- Pd9SrGe3 [#12]: r2SCAN volume 16 Å³/atom
- Hg2CdS3 [#9]: r2SCAN onset of strong absorption (10 per μm) 2.101 eV, reflectance at 589 nm 24.07 %, refractive index at 589 nm 2.837, extinction coefficient at 589 nm 0.471, refractive index at 193 nm 2.095, extinction coefficient at 193 nm 1.673
- GaCdAgTe3 [#8], Cm configuration, 57% heteroatomic pairs: PET-OMAD-S+D3(BJ) (machine-learned potential) transverse speed of sound in a polycrystal 1.572 km/s, elastic Debye temperature 169.1 K
- MoZrSi [#59]: r2SCAN states at the Fermi level 0.49 per eV per atom
- V2IrO5 [#123]: r2SCAN+U computed band gap 0.0 eV
- Cs3Mo2Cl9 [P63/mmc]: r2SCAN+U+rVV10 rms displacement along one axis at 298 K (Cs) 0.158 Å, rms displacement along one axis at 298 K (Mo) 0.124 Å, rms displacement along one axis at 298 K (Cl) 0.151 Å
- m-ZrO2, complex of a Ge-on-Zr substitution and a C-on-O substitution (GeZr–CO): HSE06 (remark: some electrons of C_O–Ge_Zr(-4) may be the host's own) transition level above valence band (-2/-4) 4.83 eV, transition level below conduction band (-2/-4) 0.37 eV
- BiBa5Po4O15 [#12]: r2SCAN computed band gap 0.0 eV
- Tl2Ni(H2P2O7)2·2H2O [#2], 300 K: r2SCAN+U+rVV10 cubic forces at classical thermal displacements percent of harmonic 15, four phonon percent of heat carrying phonons scattering 27, tunnelling percent of conductivity 56
- In6AlSb7 [R3]: HSE06 computed band gap 0.6 eV
- Sn3Zr5N [#193]: r2SCAN colour CIELAB (L*) 74, colour CIELAB (a*) 0.00, colour CIELAB (b*) 0.00, colour CIELAB (C*) 0.00
- Au2Pd3Y2 [#12]: r2SCAN electrons per atom (filled shells, Y 4d) 2.1, band centre from the Fermi level (filled shells, Y 4d) -2.77 eV, electrons per atom (filled shells, Pd 4d) 9.4, band centre from the Fermi level (filled shells, Pd 4d) -2.73 eV, electrons per atom (filled shells, Au 5d) 9.6, band centre from the Fermi level (filled shells, Au 5d) -4.62 eV
- AlLiB4 [#191]: r2SCAN spin polarisation of the current, negative for the minority spin 0.00 %, lowest plasma frequency of any direction 5.65 eV, highest plasma frequency of any direction 7.05 eV, resistivity times mean free path 10.0 10⁻¹⁶ Ω m², resistivity times mean free path, along the best axis 8.6 10⁻¹⁶ Ω m², resistivity times mean free path, along the worst axis 15.2 10⁻¹⁶ Ω m²
- ScCuSrS3 [#63], Mg-on-Sc substitution (MgSc): HSE06 transition level above valence band (0/-1) 0.03 eV, transition level below conduction band (0/-1) 1.86 eV
- Sc2NbRu3 [Cmmm]: r2SCAN mean Bader basin volume (Sc) 9.9 Å³, mean Bader basin volume (Nb) 13.3 Å³, mean Bader basin volume (Ru) 21.2 Å³
- Mg2ZrIr [F-43m]: r2SCAN (remark: metallic, and in good metals electrons carry most of the heat) bulk over shear modulus 3.03, longitudinal sound speed 4.65 km/s, transverse sound speed 2.23 km/s, mean sound speed 2.51 km/s, Debye temperature 286 K, minimum lattice thermal conductivity 0.74 W/(m K)